Simulation summary

PBE gives CoAl3 in P4/mmm an incompressibility of 106 GPa.

PBEsol gives Ti in Fm-3m an incompressibility of 115 GPa. In the lab, Ti (α (hcp), P63/mmc) shows a bulk modulus of 107.3 GPa (298 K, derived from measured elastic constants).

r²SCAN gives BaAs2O6 in C2/c an incompressibility of 69 GPa.

PET-OMAD-S (machine-learned potential) predicts that NbTaC₂ in #129 has an incompressibility of 290 GPa.

PBEsol predicts that hcp Mg in P63/mmc (at 0.5 GPa) has an incompressibility of 40 GPa. Experiment gives Mg (P63/mmc) at ambient pressure a bulk modulus of 35.4 GPa (300 K).

r2SCAN+rVV10 gives BeB₂O₄ in #15 an incompressibility of 59 GPa.

PBEsol predicts that HfSiC₂ in #156 (uniaxially strained by -2.4% along [1-100]) has an incompressibility of 177 GPa.

PBEsol predicts that B2 MgTl in Pm-3m has an incompressibility of 40 GPa.